Simulation summary

r2SCAN predicts that Zr₂Cu₃Be₁₄ (R3̄m, no. 166) has a magnetic moment of 0.00 μB/formula unit.

BLYP gives NiSO4·H2O (C2/c) (remark: in its own antiferromagnetic order) a magnetic moment of 0.00 μB/formula unit.

PBE predicts that LiLa₄CoO₈ (Cmmm, no. 65) has a magnetic moment of 0.00 μB/formula unit.

r2SCAN+rVV10 predicts that PbOsO₃ (Fd3̄m, no. 227) has a magnetic moment of 0.00 μB/formula unit.

r2SCAN gives Ti₂ZnB₂ (Cmmm, no. 65) a magnetic moment of 0.00 μB/formula unit.

PBEsol predicts that B2 FeCo (Pm-3m) has a magnetic moment of 4.50 μB/formula unit.

r2SCAN gives YNiSi (I4₁md, no. 109) a magnetic moment of 0.00 μB/formula unit.

r2SCAN gives MgCo3Zn4O8 (P3m1) (remark: another spin order may be lower) a magnetic moment of 3.01 μB/formula unit.

HSE06 gives NaSbS2 (R-3) a magnetic moment of 0.00 μB/formula unit.

r2SCAN+rVV10 gives Pb₃Te₂Br₂ (C2/m, no. 12) a magnetic moment of 0.00 μB/formula unit.

r2SCAN gives ZrNbCo₄ (F4̄3m, no. 216) a magnetic moment of 5.33 μB/formula unit.

r2SCAN predicts that MgCoNiGa (F-43m) has a magnetic moment of 0.00 μB/formula unit.

HSE06 predicts that Sr2FeSbO6 (C2/m) has a magnetic moment of 0.00 μB/formula unit.

r2SCAN0 gives HoGeF7 (P21/c) (remark: 4f moments left out) a magnetic moment of 0.00 μB/formula unit.

r2SCAN+rVV10 predicts that Ba₂GeS₄ (P2₁/m, no. 11) has a magnetic moment of 0.00 μB/formula unit.

r2SCAN predicts that K2CuF4 (Cmce) (remark: the magnetic order is undecided) has a magnetic moment of 1.00 μB/formula unit.

LDA (VWN) gives Ru₂Co (Fmmm, no. 69) (remark: another spin order may be lower) a magnetic moment of 2.27 μB/formula unit.

r2SCAN+U gives Sr₂La₂CuMnO₈ (Pmmm, no. 47) a magnetic moment of 0.00 μB/formula unit.

r2SCAN+rVV10 predicts that Cs₂AgNbTe₄ (Fddd, no. 70) has a magnetic moment of 0.00 μB/formula unit.

r2SCAN gives Li₃ScBi₂ (P3̄m1, no. 164) a magnetic moment of 0.00 μB/formula unit.

PBEsol gives MnRuCoGa (F4̄3m, no. 216) (remark: other calculations of this phase find no net moment) a magnetic moment of 3.06 μB/formula unit.

r2SCAN predicts that V4MnGa (P4/mmm) has a magnetic moment of 0.00 μB/formula unit.

HSE06 predicts that Sr2ZnP2 (Pmmn) has a magnetic moment of 0.00 μB/formula unit.

vdW-DF3-opt2 gives Ba₂Al (C2/m, no. 12) a magnetic moment of 0.00 μB/formula unit.

r2SCAN predicts that CaTi₂SnO₆ (R3, no. 146) has a magnetic moment of 0.00 μB/formula unit.

r2SCAN gives ZnO (Immm, no. 71) a magnetic moment of 0.00 μB/formula unit.

r2SCAN+rVV10 predicts that KAgIn2S4 (I-4) has a magnetic moment of 0.00 μB/formula unit.

r2SCAN+rVV10 predicts that CsInTe₂ (I4/mcm, no. 140) has a magnetic moment of 0.00 μB/formula unit.

r2SCAN gives SrNiSn₂Sb (I4mm, no. 107) a magnetic moment of 0.00 μB/formula unit.

AM05 predicts that MnAu8Cu2 (C2/m) (remark: another spin order may be lower) has a magnetic moment of 4.13 μB/formula unit.

r2SCAN+rVV10 predicts that wolframite-type FeVO₄ (P2/c, no. 13) has a magnetic moment of 0.00 μB/formula unit.

r2SCAN predicts that vaterite-type TmBO₃ (C2/c, no. 15) (remark: 4f moments left out) has a magnetic moment of 0.00 μB/formula unit.